DFT results

K2(H6TeO6)(SeO4) in C2/c | r²SCAN | elastic constant (C11) 52.5 GPa | elastic constant (C12) 14.7 GPa | elastic constant (C13) 22.4 GPa | elastic constant (C22) 41.5 GPa | elastic constant (C23) 20.5 GPa | elastic constant (C33) 33.8 GPa
Ag3SiP7 in P21/m | r²SCAN | elastic constant (C11) 156 GPa | elastic constant (C12) 58.1 GPa | elastic constant (C13) 38.0 GPa | elastic constant (C22) 153 GPa | elastic constant (C23) 32.4 GPa | elastic constant (C33) 155 GPa
SmTlP2Se6 in P21, #4 | r2SCAN+rVV10 | elastic constant (C11) 54.8 GPa | elastic constant (C12) 21.6 GPa | elastic constant (C13) 19.5 GPa | elastic constant (C22) 45.8 GPa | elastic constant (C23) 22.8 GPa | elastic constant (C33) 37.8 GPa
Mg8Zn2Sn in C2/m | r²SCAN | elastic constant (C46) 1.5 GPa
AlBiTeO6 in P312, #149 | r²SCAN | elastic constant (C11) 300 GPa | elastic constant (C12) 122 GPa | elastic constant (C13) 97.7 GPa | elastic constant (C33) 200 GPa | elastic constant (C44) 79.3 GPa | elastic constant (C15) 29.1 GPa
Ti3FeS6 in R-3, #148 | r²SCAN | elastic constant (C15) -6.4 GPa
MgMn2F6 in R-3 | r2SCAN+U | elastic constant (C15) 4.8 GPa
Al5Pd6Sc in Cmmm, #65 | r²SCAN | elastic constant (C11) 248 GPa | elastic constant (C12) 86.7 GPa | elastic constant (C13) 142 GPa | elastic constant (C22) 250 GPa | elastic constant (C23) 145 GPa | elastic constant (C33) 192 GPa
Ba3BiSb in P21/c | r2SCAN+rVV10 | elastic constant (C46) 1.9 GPa
C9H6FeO8 in P-1 | r2SCAN+rVV10 | elastic constant (C11) 18.9 GPa | elastic constant (C12) 9.4 GPa | elastic constant (C13) 7.8 GPa | elastic constant (C22) 21.3 GPa | elastic constant (C23) 10.6 GPa | elastic constant (C33) 18.5 GPa
Cu4La3Ge4 in Immm, #71 | r²SCAN | elastic constant (C11) 153 GPa | elastic constant (C12) 40.9 GPa | elastic constant (C13) 59.3 GPa | elastic constant (C22) 184 GPa | elastic constant (C23) 64.5 GPa | elastic constant (C33) 156 GPa
AuBiCaSe3 in P21/m, #11 | r2SCAN+rVV10 | elastic constant (C11) 90.2 GPa | elastic constant (C12) 48.9 GPa | elastic constant (C13) 26.7 GPa | elastic constant (C22) 108 GPa | elastic constant (C23) 26.0 GPa | elastic constant (C33) 82.3 GPa
Cr2MnSi in Immm | r²SCAN | elastic constant (C11) 279 GPa | elastic constant (C12) 95.5 GPa | elastic constant (C13) 33.3 GPa | elastic constant (C22) 417 GPa | elastic constant (C23) 73.7 GPa | elastic constant (C33) 299 GPa
Ag2Pd9Mn in P4/mmm, #123 | r²SCAN | elastic constant (C11) 196 GPa | elastic constant (C12) 146 GPa | elastic constant (C13) 142 GPa | elastic constant (C33) 196 GPa | elastic constant (C44) 75.8 GPa | elastic constant (C66) 77.6 GPa
Al3AsSe3 in Cm, #8 | r2SCAN+rVV10 | elastic constant (C11) 97.5 GPa | elastic constant (C12) 13.2 GPa | elastic constant (C13) 23.1 GPa | elastic constant (C22) 110 GPa | elastic constant (C23) 29.2 GPa | elastic constant (C33) 88.1 GPa
bismuthinite (Bi2S3) | r2SCAN+rVV10 | elastic constant (C11) 43.3 GPa | elastic constant (C12) 22.8 GPa | elastic constant (C13) 18.9 GPa | elastic constant (C22) 94.3 GPa | elastic constant (C23) 28.7 GPa | elastic constant (C33) 68.7 GPa